Calculated properties

formula, symmetry, functional, result
Au2CaSi2, I4/mmm, PBEsol + spin-orbit coupling, superconducting energy gap 0.022 meV; superconducting London penetration depth 43 nm; coherence length in the superconducting state 6100 nm; phonon-enhanced Sommerfeld coefficient 4.4 mJ/(K² mol of formula units); N(EF) for both spins 0.27 per eV per atom; plasma frequency 5.5 eV
NiCaSi2, Cmcm, DFT (r2SCAN), superconducting energy gap 0.073 meV; superconducting London penetration depth 47 nm; coherence length in the superconducting state 1300 nm; phonon-enhanced Sommerfeld coefficient 5.1 mJ/(K² mol of formula units); N(EF) for both spins 0.38 per eV per atom; plasma frequency 5.0 eV
Ti4GeN3, P63/mmc, DFT (r2SCAN), superconducting energy gap 0.56 meV; relative variation of the superconducting energy gap Δ 49 %; superconducting London penetration depth 57 nm; coherence length in the superconducting state 100 nm; phonon-enhanced Sommerfeld coefficient 12 mJ/(K² mol of formula units); N(EF) for both spins 0.43 per eV per atom
SrPtSi3, I4mm, PBEsol + spin-orbit coupling, superconducting energy gap 0.087 meV; superconducting London penetration depth 53 nm; coherence length in the superconducting state 1100 nm; phonon-enhanced Sommerfeld coefficient 5.1 mJ/(K² mol of formula units); N(EF) for both spins 0.30 per eV per atom; plasma frequency 4.5 eV
ScTe2, Immm, DFT (r2SCAN), superconducting energy gap 0.069 meV; superconducting London penetration depth 60 nm; coherence length in the superconducting state 1600 nm; phonon-enhanced Sommerfeld coefficient 2.9 mJ/(K² mol of formula units); N(EF) for both spins 0.28 per eV per atom; plasma frequency 4.0 eV